Calculated properties

When rhombohedral zinc indium chromium sulfide (Zn$_2$InCr$_3$S$_8$) in R-3m is calculated with DFT-r2SCAN, the DOS-weighted average of E − E$_{VBM}$ over occupied Cr 3d states is -1.91 eV, the S 3p electron count per atom (filled states) is 4.8 and the DOS-weighted average of E − E$_{VBM}$ over occupied S 3p states is -2.62 eV.

When BaSnH2Cl8 in P-1 is calculated with r2SCAN+rVV10, the DOS-weighted average of E − E$_{VBM}$ over occupied H 1s states is -5.23 eV, the Cl 3p electron count per atom (filled states) is 5.5 and the DOS-weighted average of E − E$_{VBM}$ over occupied Cl 3p states is -1.57 eV.

When monoclinic potassium lead manganese bromide (KPbMnBr$_5$) in C2/c is calculated with r2SCAN+U+rVV10, the DOS-weighted average of E − E$_{VBM}$ over occupied Mn 3d states is -3.27 eV, the Br 4p electron count per atom (filled states) is 5.6 and the DOS-weighted average of E − E$_{VBM}$ over occupied Br 4p states is -1.79 eV.

We ran r2SCAN+rVV10 on tetragonal Tl$_2$ZnGeTe$_4$ in I-42m and found that its DOS-weighted average of E − E$_{VBM}$ over occupied Ge 4s states is -9.28 eV, its Ge 4p electron count per atom (filled states) is 2.5, its Te 5s electron count per atom (filled states) is 1.8, its DOS-weighted average of E − E$_{VBM}$ over occupied Te 5s states is -10.82 eV, its Te 5p electron count per atom (filled states) is 4.4 and its DOS-weighted average of E − E$_{VBM}$ over occupied Te 5p states is -2.23 eV.

We ran r2SCAN+rVV10 on rhombohedral cesium lithium indium chloride (CsLiIn$_2$Cl$_8$) in R-3 and found that its DOS-weighted average of E − E$_{VBM}$ over occupied Cl 3p states is -1.13 eV.

When vacancy-ordered double perovskite Cs$_2$SnI$_6$ is calculated with r2SCAN+rVV10, the DOS-weighted average of E − E$_{VBM}$ over occupied I 5p states is -1.35 eV.

We ran r2SCAN+rVV10 on SrYCuTe3 (strontium yttrium copper telluride) in Pnma and found that its DOS-weighted average of E − E$_{VBM}$ over occupied Te 5p states is -2.66 eV.